Calculated properties

Within PET-MAD-S 1.6 (machine-learned potential), TiTaAl2 (space group P4/mmm, tetragonal) is found to have a softest optical mode frequency at q = 0 (negative if unstable) of 129.0 1/cm.
Within SevenNet-l3i5 (machine-learned potential), NiAuCu2Sn4 (space group P3m1, trigonal) is found to have a softest optical mode frequency at q = 0 (negative if unstable) of 44.01 1/cm.
hcp rhenium was studied in vdW-DF-C09, where its softest optical mode frequency at q = 0 (negative if unstable) equals 111.6 1/cm.
B3 aluminum arsenide (under biaxial strain of +0.75% in the (110) plane) was studied in DFT-PBEsol, where its softest optical mode frequency at q = 0 (negative if unstable) equals 348.4 1/cm.
NbP (space group P-6m2) was studied in DFT-PBEsol, where its softest optical mode frequency at q = 0 (negative if unstable) equals 344.9 1/cm.
Co2Pd2GeSi3 (space group Pm) was studied in MACE-MPA-0 (machine-learned potential), where its softest optical mode frequency at q = 0 (negative if unstable) equals 106.0 1/cm.
hexagonal tungsten carbide (space group P-6m2, hexagonal) (+2.25% equibiaxial strain in (10-10), other strain components zero) was studied in CHGNet 0.3.0 (machine-learned potential), where its softest optical mode frequency at q = 0 (negative if unstable) equals 299.8 1/cm.
Within DFT-PBE, HfSiC2 (space group P63mc, hexagonal) is found to have a softest optical mode frequency at q = 0 (negative if unstable) of 47.25 1/cm.
WSiC2 (space group R3m, rhombohedral) was studied in DFT-PBEsol, where its softest optical mode frequency at q = 0 (negative if unstable) equals 132.5 1/cm.
ScAl2N3 (space group I-4m2, tetragonal) was studied in PET-OMAD-S (machine-learned potential), where its softest optical mode frequency at q = 0 (negative if unstable) equals 209.8 1/cm, its average lattice thermal conductivity at 300 K equals 102.6 W/(m K), its lattice contribution to the thermal conductivity normal to the c axis at 300 K equals 126.1 W/(m K) and its average lattice thermal conductivity of the isotopically pure crystal at 300 K equals 102.7 W/(m K).
TaRu2Al (space group P4/mmm) was studied in SevenNet-0 (machine-learned potential), where its softest optical mode frequency at q = 0 (negative if unstable) equals 79.83 1/cm.
Tl3TaSe4 (thallium tantalum selenide) (space group I-43m, cubic) was studied in DFT-PBEsol, where its softest optical mode frequency at q = 0 (negative if unstable) equals 27.11 1/cm.
cuprite cuprous oxide (+0.5% [001] uniaxial strain) was studied in PET-OMat-S (machine-learned potential), where its softest optical mode frequency at q = 0 (negative if unstable) equals 41.77 1/cm.
GaAl2P2As (space group Cm, monoclinic) was studied in DFT-PBEsol, where its softest optical mode frequency at q = 0 (negative if unstable) equals 94.41 1/cm, its mean electronic dielectric constant ε∞ equals 9.573, its average lattice thermal conductivity at 300 K equals 31.72 W/(m K), its average lattice thermal conductivity of the isotopically pure crystal at 300 K equals 32.18 W/(m K) and its static refractive index n(0) averaged over directions equals 3.094.
AuCu3-type YPt3 (+2% equibiaxial strain in (001), other strain components zero) was studied in DFT-PBEsol, where its softest optical mode frequency at q = 0 (negative if unstable) equals 107.2 1/cm, its ρph(300 K) in the ab plane equals 16.93 micro-ohm cm, its c-axis electron-phonon resistivity at 300 K equals 16.61 micro-ohm cm, its electron-phonon coupling constant λ equals 0.301 and its average distance an electron travels between collisions at 300 K equals 9.192 nm.
rocksalt niobium carbide (under biaxial strain of -0.8% in the (111) plane) was studied in PET-OMat-S (machine-learned potential), where its softest optical mode frequency at q = 0 (negative if unstable) equals 483.8 1/cm.
Within PET-OMAD-S (machine-learned potential), W2RuPt (space group Pmm2, orthorhombic) is found to have a softest optical mode frequency at q = 0 (negative if unstable) of 81.53 1/cm.
Within DFT-PBEsol, BAl2As3 (space group I-4m2) is found to have a softest optical mode frequency at q = 0 (negative if unstable) of 79.90 1/cm, an average lattice thermal conductivity at 300 K of 37.99 W/(m K), a lattice contribution to the thermal conductivity normal to the c axis at 300 K of 44.47 W/(m K) and an average lattice thermal conductivity of the isotopically pure crystal at 300 K of 38.36 W/(m K).
Within DFT-PBEsol, wurtzite magnesium telluride (space group P63mc, hexagonal) is found to have a softest optical mode frequency at q = 0 (negative if unstable) of 36.35 1/cm and a mean electronic dielectric constant ε∞ of 5.574.
Within PET-MAD-S 1.6 (machine-learned potential), Ga2AsCl (space group Pmn21, orthorhombic) (under biaxial strain of -1% in the (001) plane) is found to have a softest optical mode frequency at q = 0 (negative if unstable) of 45.14 1/cm.
Within PET-OMat-S (machine-learned potential), Mn2Ni (space group I4/mmm, tetragonal) (remark: not the ground state) is found to have a softest optical mode frequency at q = 0 (negative if unstable) of 143.2 1/cm.
CsCl-type TiRu (under biaxial strain of +3% in the (110) plane) was studied in DFT (r2SCAN), where its softest optical mode frequency at q = 0 (negative if unstable) equals 197.3 1/cm, its electron-phonon coupling constant λ equals 0.135 and its average distance an electron travels between collisions at 300 K equals 33.42 nm.
Within DFT-PBEsol, CaSe (space group P63/mmc) is found to have a softest optical mode frequency at q = 0 (negative if unstable) of 82.72 1/cm, an average lattice thermal conductivity at 300 K of 11.52 W/(m K), a lattice contribution to the thermal conductivity normal to the c axis at 300 K of 7.707 W/(m K), a c-axis κ_lat at 300 K of 19.15 W/(m K) and an average lattice thermal conductivity of the isotopically pure crystal at 300 K of 11.92 W/(m K).
KSnAs (space group P63mc, hexagonal) was studied in rev-vdW-DF2, where its softest optical mode frequency at q = 0 (negative if unstable) equals 37.66 1/cm.